- chalcopyrite AlAgS2 (space group I-42d), bismuth on the silver site, 1 out of 8: DFT-r2SCAN (remark: doubtful: the cells may differ in a second way, such as a distortion that only some of them made, so their differences needn't come from the stated change) mean distance from the doped site to its 4 nearest neighbours 2.790 Å